| crystal | symmetry | method | result |
|---|---|---|---|
| RhIrBr6 | C2 | r²SCAN+rVV10 | nearest neighbours (Ir–Br) 2.49 Å; nearest neighbours (Rh–Br) 2.49 Å |
| C<sub>6</sub>H<sub>14</sub>ClNO<sub>3</sub>Zn | P-1, No. 2 | r²SCAN+rVV10 | nearest neighbours (H–O) 1.02 Å; nearest neighbours (H–C) 1.09 Å; nearest neighbours (C–O) 1.42 Å; nearest neighbours (N–C) 1.47 Å; nearest neighbours (Zn–O) 2.00 Å; nearest neighbours (Zn–Cl) 2.25 Å |
| MnLa<sub>4</sub>Se<sub>7</sub> | Cm, No. 8 | r²SCAN+rVV10 | nearest neighbours (Mn–Se) 2.67 Å; nearest neighbours (La–Se) 2.92 Å |
| CrOF | Cmcm, No. 63 | r²SCAN+U+rVV10 | nearest neighbours (Cr–F) 1.93 Å; nearest neighbours (Cr–O) 1.98 Å |
| Sn<sub>6</sub>Ru<sub>4</sub>Y | I-42m, No. 121 | r²SCAN | nearest neighbours (Ru–Sn) 2.58 Å; nearest neighbours (Y–Ru) 3.25 Å |
| Ti<sub>3</sub>Ge | Cmcm, No. 63 | r²SCAN | nearest neighbours (Ti–Ti) 2.71 Å; nearest neighbours (Ti–Ge) 2.72 Å |
| PtYbSi | Pnma, No. 62 | r²SCAN | nearest neighbours (Pt–Si) 2.50 Å; nearest neighbours (Yb–Pt) 2.95 Å |
| ZrZn11Al | C2/m | r²SCAN | nearest neighbours (Zn–Zn) 2.52 Å; nearest neighbours (Zn–Al) 2.55 Å; nearest neighbours (Zr–Zn) 3.02 Å |
| Ga<sub>3</sub>InMg | P2<sub>1</sub>/c, No. 14 | r²SCAN | nearest neighbours (Ga–Ga) 2.59 Å; nearest neighbours (Mg–Ga) 2.78 Å; nearest neighbours (In–Ga) 2.86 Å |
| NaAl(SO<sub>4</sub>)<sub>2</sub> (sodium aluminium sulfate) | C2/m, No. 12 | r²SCAN | nearest neighbours (S–O) 1.44 Å; nearest neighbours (Al–O) 1.84 Å; nearest neighbours (Na–O) 2.43 Å |
| GaMn<sub>2</sub>Mg<sub>3</sub> | Fd-3m, No. 227 | r²SCAN | nearest neighbours (Mn–Ga) 2.60 Å; nearest neighbours (Mg–Mn) 2.92 Å |
| CaSO3 | Ama2 | r²SCAN | nearest neighbours (S–O) 1.53 Å; nearest neighbours (Ca–O) 2.38 Å |
| Zn<sub>9</sub>Ni<sub>6</sub>YCa<sub>2</sub> | P6/mmm, No. 191 | r²SCAN | nearest neighbours (Ni–Zn) 2.45 Å; nearest neighbours (Y–Ni) 2.75 Å; nearest neighbours (Ca–Ni) 3.11 Å |
| ZrPt<sub>3</sub>Rb<sub>2</sub>S<sub>6</sub> | Fmmm, No. 69 | r²SCAN | nearest neighbours (Pt–S) 2.34 Å; nearest neighbours (Zr–S) 2.59 Å; nearest neighbours (Rb–S) 3.29 Å |
| AuTi<sub>4</sub>GeC<sub>2</sub> | P-6m2, No. 187 | r²SCAN | nearest neighbours (Ti–C) 2.12 Å; nearest neighbours (Ti–Ge) 2.74 Å; nearest neighbours (Ti–Au) 2.86 Å |
| Cr<sub>2</sub>Ti<sub>3</sub>VP<sub>6</sub>O<sub>24</sub> | P1, No. 1 | r²SCAN+U | nearest neighbours (P–O) 1.50 Å; nearest neighbours (Ti–O) 1.86 Å; nearest neighbours (V–O) 1.94 Å; nearest neighbours (Cr–O) 2.11 Å |